{"compound": "lanthanum disilicide (LaSi2)", "space_group": "P63mc", "method": "r²SCAN", "ρ × λ parallel to the c axis [10⁻¹⁶ Ω m²]": 22.05}
{"compound": "AgZnGaAl2", "space_group": "I4mm", "system": "keeping the MgZnGaAl2 lattice", "method": "r²SCAN", "ρ × λ parallel to the c axis [10⁻¹⁶ Ω m²]": 19.90}
{"compound": "LaAg2Al3", "space_group": "P6/mmm", "system": "keeping the LaPd2Al3 lattice", "method": "PBEsol", "ρ × λ parallel to the c axis [10⁻¹⁶ Ω m²]": 23.60}
{"compound": "TiTaCu", "space_group": "P4/nmm", "method": "r²SCAN", "ρ × λ parallel to the c axis [10⁻¹⁶ Ω m²]": 19.34}